Computed values

We ran DFT (r2SCAN) on Hf2Ta2C3 (space group C2/m) (remark: metallic, and in good metals electrons carry most of the heat) and found that its K/μ is 1.65, its vl is 5.62 km/s, its sound velocity vT (shear mode) is 3.25 km/s, its average sound velocity is 3.61 km/s, its Debye temperature is 455 K and its minimum lattice thermal conductivity κ_min is 1.2 W m-1 K-1.

When a gallium substitutional on tin (Ga_Sn) in SnFe2Ta (space group Fm-3m, #225) (site fraction 1/8) is calculated with DFT (r2SCAN) (remark: not the ground state), the mean density of states in a window of roughly ±0.4 eV centred on EF is 0.917 states/eV per atom, the spin polarisation in the vicinity of the Fermi level is -60.21 %, the net magnetic moment of the simulation cell (spin only) is 26.8 Bohr magnetons and the maximum atom-resolved spin moment is 2.247 Bohr magnetons.